Simulation summary

PBEsol+DMFT at 600 K with a fixed double counting gives Ti9N [R-3m] (double counting: fixed, bands: pbesol, kelvin: 600) a smaller of the magnetic-ion shares of the valence and conduction band edge states in DMFT, taken as 0 when no gap exists or a wide band sets it of 0.00 % and an electronic heat capacity coefficient by DMFT of 46 mJ/(mol K²).